Computed values

Formula & Space group & System & Functional & Result \\
\hline
Mn$_3$Al$_2$B$_2$ (100) & Cmmm & 4.3 Å film & PBEsol & spin polarization near the Fermi level -22.94 % \\
Pt$_3$PdNi$_4$ (110) & P4mm & 5.7 Å film & PBEsol & spin polarization near the Fermi level -49.87 %; maximum site-projected spin moment 0.875 μ_B \\